Simulation summary

formula, space group, method, remark, result
CaB2C2, I4/mcm, G0W0 with the Wannier-Mott model (from r²SCAN), "estimated for the indirect exciton, with the direct one at 1.57 eV, and with the binding by the Wannier-Mott model", calculated optical gap E_opt from G_0W_0 plus the Bethe-Salpeter equation 0.98 eV
NbBO4, I41/amd, G0W0 with the Bethe-Salpeter equation (from r²SCAN), -, calculated optical gap E_opt from G_0W_0 plus the Bethe-Salpeter equation 3.85 eV; lowest direct exciton energy (G0W0+BSE) 3.85 eV; calculated binding energy of the exciton associated with the optical gap 0.50 eV